Computed values

C19H20Ru [P-1] | r²SCAN+rVV10 | minimum C–H interatomic distance: 1.08 Å | nearest-neighbour spacing d(C–C): 1.37 Å | minimum Ru–C interatomic distance: 2.12 Å
Sn2Ni3Ca [P63/mmc] | DFT-r2SCAN | minimum Ni–Sn interatomic distance: 2.48 Å | nearest-neighbour spacing d(Ni–Ni): 2.64 Å | minimum Ca–Sn interatomic distance: 3.20 Å
Fe4YbP12 [Im-3] | DFT-r2SCAN | minimum Fe–P interatomic distance: 2.24 Å | minimum Yb–P interatomic distance: 2.97 Å
Ga2PtIrCa [P4/nmm] | DFT-r2SCAN | minimum Ir–Ga interatomic distance: 2.45 Å | minimum Pt–Ga interatomic distance: 2.53 Å | minimum Ca–Ir interatomic distance: 3.16 Å
BiNaS2 [R-3m] | DFT-r2SCAN | minimum Bi–S interatomic distance: 2.84 Å | minimum Na–S interatomic distance: 2.92 Å
C13H15BrO3 [P21] | r²SCAN+rVV10 | minimum H–O interatomic distance: 0.99 Å | minimum C–H interatomic distance: 1.08 Å | nearest-neighbour spacing d(C–C): 1.34 Å | minimum C–O interatomic distance: 1.36 Å | minimum C–Br interatomic distance: 1.91 Å
SmDy3S6 [P21/m] | DFT-r2SCAN | minimum Dy–S interatomic distance: 2.66 Å | minimum Sm–S interatomic distance: 2.86 Å
PoI2Br6 [C2/c] | r²SCAN+rVV10 | minimum Po–Br interatomic distance: 2.61 Å | minimum I–Br interatomic distance: 2.70 Å
Li10N3At [P-6m2] | DFT-r2SCAN | minimum Li–N interatomic distance: 1.97 Å | minimum Li–At interatomic distance: 2.99 Å
KCuTeSe3 [P21/m] | r²SCAN+rVV10 | minimum Cu–Se interatomic distance: 2.43 Å | minimum Te–Se interatomic distance: 2.70 Å | minimum K–Se interatomic distance: 3.28 Å
NpI2Cl3 [Imm2] | r²SCAN+rVV10 | minimum Np–Cl interatomic distance: 2.47 Å | minimum Np–I interatomic distance: 2.87 Å
InCa5 [C2/m] | DFT-r2SCAN | minimum Ca–In interatomic distance: 3.26 Å | nearest-neighbour spacing d(Ca–Ca): 3.68 Å
LuNiF6 [C2/m] | r²SCAN+U | minimum Ni–F interatomic distance: 1.79 Å | minimum Lu–F interatomic distance: 2.11 Å
Pr2Co12P7 [P-6] | DFT-r2SCAN | minimum Co–P interatomic distance: 2.11 Å | minimum Pr–P interatomic distance: 2.89 Å
NiPS [P21/c] | DFT-r2SCAN | minimum P–S interatomic distance: 2.14 Å | minimum Ni–P interatomic distance: 2.24 Å
Cu2As4S3Cl2 [P21/m] | r²SCAN+rVV10 | minimum Cu–S interatomic distance: 2.23 Å | minimum As–S interatomic distance: 2.26 Å | minimum Cu–Cl interatomic distance: 2.30 Å
CrMo6W [P4/mmm] | DFT-r2SCAN | minimum Mo–Cr interatomic distance: 2.70 Å | nearest-neighbour spacing d(Mo–Mo): 2.70 Å | minimum W–Mo interatomic distance: 2.72 Å
PuNiYO6 [P-31c] | r²SCAN+U | minimum Pu–O interatomic distance: 2.00 Å | minimum Ni–O interatomic distance: 2.06 Å | minimum Y–O interatomic distance: 2.28 Å
TlFr2F4 [I4/mmm] | DFT-r2SCAN | minimum Tl–F interatomic distance: 2.35 Å | minimum Fr–F interatomic distance: 3.01 Å
ZnAg4Mg2Ca [R-3m] | DFT-r2SCAN | minimum Ag–Zn interatomic distance: 2.60 Å | minimum Mg–Ag interatomic distance: 2.76 Å | minimum Ca–Ag interatomic distance: 3.16 Å
CrIn2ScO6 [R3] | r²SCAN+U | minimum Cr–O interatomic distance: 2.00 Å | minimum Sc–O interatomic distance: 2.05 Å | minimum In–O interatomic distance: 2.12 Å
W3Sc2Ge4 [P21/c] | DFT-r2SCAN | minimum W–Ge interatomic distance: 2.54 Å | minimum Sc–Ge interatomic distance: 2.73 Å
Zn9IrRh2 [P-1] | DFT-r2SCAN | minimum Rh–Zn interatomic distance: 2.54 Å | nearest-neighbour spacing d(Zn–Zn): 2.57 Å | minimum Ir–Zn interatomic distance: 2.62 Å
Ni2CuSbO6 [P1] | r²SCAN+U | minimum Ni–O interatomic distance: 1.91 Å | minimum Cu–O interatomic distance: 1.94 Å | minimum Sb–O interatomic distance: 1.95 Å